Calculated properties

At the r²SCAN+rVV10 and r²SCAN level, BaYAgTe3 [P21/m, monoclinic] shows a ⟨ħω_LO⟩ of 19 meV.

According to r²SCAN+rVV10, ordered CdGeAs1.5P0.5 [C2, monoclinic] has an electron effective mass m* of 0.05 m_e.

According to PET-OMAD-S (machine-learned potential), CaIn2GeCl6 [R3, rhombohedral] has a VRH shear modulus G of 8.42 GPa, a Hill Young's modulus EH of 22.55 GPa, an elastic stiffness c11 of 41.52 GPa, an elastic stiffness c12 of 25.84 GPa, an elastic stiffness c13 of 18.28 GPa and an elastic stiffness c33 of 22.07 GPa.

At the SCAN level, Mg2BePCl3 [P-3m1] shows a calculated minimum direct energy gap of 2.91 eV.